Calculations on AgBC4N4 (space group P-43m, no. 215) with r2SCAN yield a max. EO coefficient rij of 0.41 pm/V, a (n³r)_max of 1.57 pm/V, a highest n³r normalized by the relative permittivity in the field direction of 0.50 pm/V and a refr. index of 1.561.